Simulation summary

* Cd$_2$HgS$_3$ [Cc, No. 9], S$_\text{Hg}$: DD-RSH-CAM (remark: further charges may be stable) ε(2+/1+) − E$_v$ 0.34 eV, E$_c$ − ε(2+/1+) 1.59 eV, ε(1+/0) − E$_v$ 1.08 eV, E$_c$ − ε(1+/0) 0.85 eV
* monoclinic O$_2$Zr, Sr$_\text{Zr}$–F$_\text{i}$ center: PBE0 (remark: Sr_Zr–F_i(-1) can rearrange into a lower defect; the host may rearrange around Sr_Zr–F_i(-1); Sr_Zr–F_i can rearrange into a lower defect) ε(1−/3−) − E$_v$ 2.62 eV
* Al$_3$Ca$_3$NbO$_{14}$Si$_2$ [P321, No. 150], Ti$_\text{Nb}$: DD-RSH-CAM (remark: further charges may be stable) ε(0/1−) − E$_v$ 2.71 eV, E$_c$ − ε(0/1−) 4.97 eV
* non-crystalline lanthanum-oxygen (40 at.% La and 60 at.% O), W$_\text{La}$, mean of the individual site values: r²SCAN (remark: the same calculation in HSE06 failed its lab check; a learned potential made the glass) ε(3+/2+) − E$_v$ 2.53 eV, ε(2+/1+) − E$_v$ 2.60 eV, ε(1+/0) − E$_v$ 3.09 eV, ε(0/1−) − E$_v$ 3.35 eV, ε(3+/1+) − E$_v$ 2.56 eV
* Na2LuMoO4(PO4) [Ibca], Lu vacancy: HSE (remark: further charges may be stable) ε(2+/1+) − E$_v$ 0.85 eV, E$_c$ − ε(2+/1+) 4.86 eV, ε(1+/3−) − E$_v$ 2.05 eV, E$_c$ − ε(1+/3−) 3.66 eV
* GaN, Ta$_\text{i}$: r2SCAN with HSE06 band edges ε(3+/2+) − E$_v$ 2.35 eV, E$_c$ − ε(3+/2+) 0.85 eV
* Bi$_2$Ca$_2$Se$_5$ [P$\bar{3}$m1, No. 164], La$_\text{Ca}$: r2SCAN+rVV10 with HSE06 band edges ε(1+/0) − E$_v$ 1.44 eV, E$_c$ − ε(1+/0) 0.01 eV
* SrSeO3 [P21/m], interstitial Sr: HSE (remark: further charges may be stable) ε(2+/0) − E$_v$ 3.17 eV, E$_c$ − ε(2+/0) 1.98 eV
* h-BN [P63/mmc], C on N's site next to a vacancy of B: r²SCAN (remark: C_N–v_B(+1) can rearrange into a lower defect; C_N–v_B can rearrange into a lower defect) ε(1+/1−) − E$_v$ 2.17 eV
* Sr2ZnP2 [Cmc21], Zn vacancy: r2SCAN+rVV10 with HSE06 band edges ε(2+/2−) − E$_v$ 0.19 eV, E$_c$ − ε(2+/2−) 1.35 eV
* cation-ordered wurtzite N$_4$WZn$_3$, Mn$_\text{Zn}$, at (0.25, 0.33, 0.5) on the 4b Wyckoff position: DD-RSH-CAM ε(1+/0) − E$_v$ 0.46 eV, E$_c$ − ε(1+/0) 3.75 eV
* GeS$_3$Si [P2$_1$/c, No. 14], S$_\text{i}$: r2SCAN+rVV10 with HSE06 band edges (remark: further charges may be stable) ε(2+/0) − E$_v$ 0.56 eV, E$_c$ − ε(2+/0) 2.34 eV, ε(0/2−) − E$_v$ 1.24 eV, E$_c$ − ε(0/2−) 1.66 eV
* AgP$_{15}$ [P$\bar{1}$, No. 2], Si$_\text{P}$, Wyckoff position 2i (0.37, 0.55, 0.63): DD-RSH-CAM ε(0/1−) − E$_v$ 0.75 eV, E$_c$ − ε(0/1−) 0.92 eV
* Hf$_2$Pt$_4$Sb$_4$Zr [I$\bar{4}$2m, No. 121], H$_\text{i}$: r2SCAN with HSE06 band edges ε(1+/1−) − E$_v$ 0.98 eV, E$_c$ − ε(1+/1−) 0.48 eV
* chalcopyrite AgGaS$_2$ [I$\bar{4}$2d, No. 122], F$_\text{S}$: r2SCAN with HSE06 band edges ε(1+/1−) − E$_v$ 1.65 eV, E$_c$ − ε(1+/1−) 0.60 eV
* rock-salt SrTe, Te$_\text{i}$: r2SCAN+rVV10 with HSE06 band edges ε(1+/0) − E$_v$ 0.32 eV, E$_c$ − ε(1+/0) 2.12 eV
* CuLa$_3$Se$_7$Sn [P6$_3$, No. 173], H$_\text{i}$: r2SCAN+rVV10 with HSE06 band edges (remark: further charges may be stable) ε(1+/1−) − E$_v$ 1.09 eV, E$_c$ − ε(1+/1−) 1.09 eV
* ordered In$_{0.5}$Al$_{0.5}$Sb [P$\bar{4}$m2, No. 115], H$_\text{i}$: HSE ε(1+/1−) − E$_v$ 0.58 eV, E$_c$ − ε(1+/1−) 0.68 eV
* GaP, Si$_\text{Ga}$–Va$_\text{Ga}$ center: HSE (remark: Si_Ga–v_Ga can rearrange into a lower defect) ε(1+/0) − E$_v$ 0.10 eV, E$_c$ − ε(1+/0) 2.14 eV, ε(0/1−) − E$_v$ 0.56 eV, E$_c$ − ε(0/1−) 1.67 eV, ε(1−/2−) − E$_v$ 0.85 eV, E$_c$ − ε(1−/2−) 1.39 eV
* C$_{10}$Cl$_8$ [P2$_1$/c, No. 14], H$_\text{i}$: r2SCAN+rVV10 with HSE06 band edges ε(1+/0) − E$_v$ 0.24 eV, E$_c$ − ε(1+/0) 2.67 eV, ε(0/1−) − E$_v$ 1.53 eV, E$_c$ − ε(0/1−) 1.39 eV
* Zn4SeS3 [P-43m], F on S's site: HSE ε(1+/1−) − E$_v$ 2.34 eV, E$_c$ − ε(1+/1−) 0.72 eV
* AgBaTe$_3$Y [Cmcm, No. 63], Sr$_\text{Ag}$: r2SCAN+rVV10 with HSE06 band edges ε(1+/0) − E$_v$ 1.33 eV, E$_c$ − ε(1+/0) 0.03 eV
* C-type O$_3$Y$_2$, Ge$_\text{Y}$–Ge$_\text{Y}$ center: PBE0 ε(2+/0) − E$_v$ 3.71 eV, ε(0/2−) − E$_v$ 4.51 eV
* monoclinic AlNbO$_4$, Va$_\text{Nb}$: HSE ε(3+/2+) − E$_v$ 0.78 eV, E$_c$ − ε(3+/2+) 4.34 eV, ε(2+/1+) − E$_v$ 1.01 eV, E$_c$ − ε(2+/1+) 4.10 eV, ε(1+/0) − E$_v$ 1.49 eV, E$_c$ − ε(1+/0) 3.63 eV